Calculated properties

RbSn2Br5 (I4/mcm) by rev-vdW-DF2 -> cell volume V (32 atoms) 1015 Å³
Cu2 La1 O4 Sm1 (R-3m, rhombohedral) by DFT-HSE06 -> cell volume V (hexagonal axes, Z = 3) 415.4 Å³, volume per atom 17.31 Å³